DFT results

| formula | space group | system | functional | remark | result | expt. |
|---|---|---|---|---|---|---|
| BiCuPtS3 | P212121 | (010) surface, ending in BiCuPtS3 over BiCuPtS3 | DFT (r2SCAN) | - | E_surf 0.71 J m-2 | - |
| tetragonal SiS2 | I-42d | B on Si's site | r²SCAN with HSE06 band edges | further charges may be stable | ZPL position for electron capture by a center of charge 0 3.18 eV; relaxation energy for electron capture in charge state 0 0.62 eV; mean phonon energy ħω for electron capture at q = 0 48 meV; lower-bound estimate of the Huang–Rhys parameter S for electron trapping in charge state 0 13.0; classical ΔEb for nonradiative electron capture at charge 0 2.66 eV; peak photon energy emitted if electron capture by the 0 charge state is radiative 2.56 eV | - |
| tetragonal F2Zn | - | - | B3LYP | - | static dielectric constant 7.9 | - |
| AlAs3Ga2InSb | Cm, no. 8 | (100) biaxial strain, ε = +2% | DFT (r2SCAN) | - | lowest zone-center optical phonon frequency (negative if imaginary) 68.84 cm^-1 | - |
| EuNpO4 | C2/c | - | DFT (r2SCAN) | - | volume per atom 13.5 Å³ per atom | - |
| BaGa2Pd2Y | P-3m1, no. 164 | - | DFT (r2SCAN) | metallic, and in good metals electrons carry most of the heat | electronic thermal conductivity from the Wiedemann–Franz law at 300 K 16 W/m·K; B/G 4.52; vl 3.52 km s⁻¹; transverse sound velocity 1.45 km s⁻¹; Debye-averaged speed of sound 1.64 km s⁻¹; Debye temperature (ΘD) 171 K; minimum phonon thermal conductivity 0.44 W/m·K | - |
| AgAlHfPd | F-43m, no. 216 | - | SCAN | - | formation energy per atom -0.58 eV per atom | - |
| AsClSe | P21/c, no. 14 | - | r²SCAN+rVV10 | - | E_above_hull 17 meV/atom; E_coh 2.82 eV per atom; volumetric mass density 4.04 g cm⁻³ | - |
| sulvanite-type Cu3S4Ta | - | Cl_S, under the most favorable growth conditions for the defect | r²SCAN with HSE06 band edges | - | formation energy (EF = Eg/2) 1.40 eV | - |
| F6MgMn | R-3, no. 148 | at a temperature of 600 K | r²SCAN+U | - | single-grain lattice thermal conductivity κl (a axis, 100 nm grain) 3.2 W/m·K; lattice thermal conductivity κL of an individual 100 nm crystallite along the b axis 3.2 W/m·K; intragrain lattice thermal conductivity along c for a grain size of 100 nm 4.1 W/m·K | - |
| WO3 | P4/nmm | -3.6% biaxial strain in the (100) plane | GLLB-SC | doubtful: the cell's symmetry or starting geometry may have kept it from a lower structure | calculated band-gap energy 2.08 eV | unstrained WO3 (phase not stated): band gap 2.6 eV (direct) |
| Li2SeO4·H2O | P21 | - | DFT (r2SCAN) | - | average atomic basin volume of lithium from Bader analysis 3.1 Å3; average atomic basin volume of hydrogen from Bader analysis 2.1 Å3; average atomic basin volume of selenium from Bader analysis 8.2 Å3; average atomic basin volume of oxygen from Bader analysis 18.5 Å3 | - |